DFT results

V3Mn5Co3Zn in P3m1 by DFT (r2SCAN) (remark: doubtful: the cells may be in different spin or electronic states, so their differences needn't come from the stated change) => spin polarisation near the Fermi level -7.88 %
fcc Cu, substitutional Cr dopant, site fraction 1/27 by HSEsol (remark: doubtful) => spin polarisation near the Fermi level -11.06 %
CaNiO3 in I4/mcm, (100) facet, 10.1 Å thick film by vdW-DF2 => spin polarisation near the Fermi level -42.86 %, largest spin moment on one atom 0.300 μB
CoIn4Cu5 in P3m1 by DFT (r2SCAN) (remark: doubtful) => spin polarisation near the Fermi level -7.34 %